Simulation summary

DFT-r2SCAN run on tetragonal Fe3 Ni12 Rh1 in P4/mmm finished: volume of the unit cell = 176.5 Å³, number of atoms in the cell = 16
LAK run on L21 Ni₂TiGa finished: volume of the unit cell = 208.0 Å³, number of formula units Z = 4
PBE0 run on cubic Be1 Cl2 in P2₁3 finished: volume of the unit cell (48 atoms) = 986.9 Å³, volume per atom = 20.56 Å³
PET-OMat-S (machine-learned potential) run on tetragonal Al2 Na1 Zn2 in I4/mmm finished: volume of the unit cell = 198.4 Å³, number of formula units Z = 2
DFT-HSE06 run on LiCdInSe3 in Cm finished: volume of the unit cell (12 atoms) = 326.0 Å³
DFT-r2SCAN run on hexagonal B6 Rh9 Y2 in P6/mmm finished: volume of the unit cell = 228.8 Å³, number of formula units Z = 1
rigid-ion Morse (force field) run on rutile GeO₂ finished: volume of the unit cell = 56.42 Å³, number of atoms in the cell = 6, volume per atom = 9.404 Å³
DFT-PBEsol run on tetragonal Ge1 Hf1 O7 Sr3 in I4mm finished: volume of the unit cell (24 atoms) = 322.5 Å³
DFT-r2SCAN run on monoclinic Ba1 Bi2 Mg1 Zn1 in P2/m finished: volume of the unit cell (10 atoms) = 326.6 Å³
DFT-PBEsol run on rhombohedral Al4 As3 Ga1 P2 in R3m finished: volume of the unit cell (hexagonal axes, 30 atoms) = 655.6 Å³
DFT-r2SCAN run on tetragonal Al7 Cd1 Sr2 in P4̄m2 finished: volume of the unit cell = 225.6 Å³, number of atoms in the cell = 10, volume per atom = 22.56 Å³
GFN1-xTB (tight binding) run on trigonal As1 Ga5 In1 P5 in P3m1 finished: volume of the unit cell (Z = 1) = 276.8 Å³
PET-OMat-S (machine-learned potential) run on monoclinic Fe4 Ga1 In1 Ni1 in Cm finished: volume of the unit cell (Z = 2) = 183.6 Å³, volume per atom = 13.12 Å³
DFT-r2SCAN run on Al8CO4N4 in P1 finished: volume of the unit cell (Z = 1) = 189.0 Å³
PBE+D3(BJ) run on rhombohedral Mg1 N2 Si1 in R3m finished: volume of the unit cell (hexagonal axes, 12 atoms) = 129.3 Å³, volume per atom = 10.78 Å³
SevenNet-0+D3(BJ) (machine-learned potential) run on monoclinic Nb1 O4 Y1 in P2/c finished: volume of the unit cell = 148.9 Å³, number of formula units Z = 2
DFT-r2SCAN run on cubic Al3 B1 N4 in P4̄3m finished: volume of the unit cell = 73.69 Å³, number of formula units Z = 1
Stillinger-Weber (force field) run on hexagonal Cd1 Se3 Zn2 in P6₃mc finished: volume of the unit cell = 291.6 Å³, number of formula units Z = 2, volume per atom = 24.30 Å³
EAM (force field) run on tetragonal Mo2 W1 in P4/nmm finished: volume of the unit cell (Z = 2) = 94.54 Å³
DFT-r2SCAN run on monoclinic Ge1 O7 Sc2 Sn1 in Cm finished: volume of the unit cell (22 atoms) = 293.5 Å³
r²SCAN+U run on monoclinic Co5 K2 O9 in C2/m finished: volume of the unit cell (Z = 2) = 386.2 Å³
r²SCAN+U run on VO2(M1) in P21/c finished: volume of the unit cell (12 atoms) = 118.6 Å³, volume per atom = 9.880 Å³
DFT-PBEsol run on KRuBi2O6 in R3 finished: volume of the unit cell (hexagonal axes, 30 atoms) = 450.4 Å³
r²SCAN+D3(BJ) run on RaSrPd2O6 in P3m1 finished: volume of the unit cell = 148.0 Å³, number of formula units Z = 1
GFN1-xTB (tight binding) run on Ga2AlP2As in I-4m2 finished: volume of the unit cell (12 atoms) = 269.4 Å³
TM run on cubic Hg1 Li1 Pt1 V1 in F4̄3m finished: volume of the unit cell (Z = 4) = 239.9 Å³
OFR2 run on Ba3Al2Ge2 in Immm finished: volume of the unit cell = 434.2 Å³, number of formula units Z = 2
DFT-PBE run on orthorhombic ordered Sn₀.₅Si₀.₅O₂ in F222 finished: volume of the unit cell = 853.8 Å³, number of atoms in the cell = 48, volume per atom = 17.79 Å³
DFT-PBEsol run on rhombohedral Ga1 Mg2 in R32 finished: volume of the unit cell (hexagonal axes, Z = 6) = 360.3 Å³, volume per atom = 20.02 Å³
PET-OMat-S (machine-learned potential) run on tetragonal Fe5 Mn2 Pt1 in P4mm finished: volume of the unit cell (Z = 1) = 97.45 Å³
DFT-r2SCAN run on rhombohedral As1 Ca2 Rh3 in R3̄m finished: volume of the unit cell (hexagonal axes) = 315.0 Å³, number of formula units Z = 3
DFT-HSE06 run on orthorhombic C3 Ca2 Sc1 in Immm finished: volume of the unit cell (Z = 2) = 204.0 Å³